Calculated properties

formula, space group, system, functional, largest on-site spin moment [Bohr magnetons]
Ga2Rh4CrCd, P4/mmm, -, MS-PBEl, 2.677
AgV2O6, P-1, pressure: 6 GPa, r2SCAN, 0.068